PBEsol run on Y2Co2Ga (space group P4/mbm) finished: cell volume V (10 atoms) = 177.3 Å³
r²SCAN+rVV10 run on yttrium oxyiodide (space group R-3m, no. 166) finished: cell volume V (hexagonal axes) = 421.8 Å³, number of atoms in the cell = 18
r2SCAN run on F7 In1 Pd2 (space group P2/m, no. 10) finished: cell volume V (Z = 1) = 153.2 Å³, volume per atom = 15.32 Å³
PET-MAD-S 1.6 (machine-learned potential) run on In5PAs2Sb2 (space group R3m) finished: cell volume V (hexagonal axes) = 910.2 Å³, number of formula units Z = 3, volume per atom = 30.34 Å³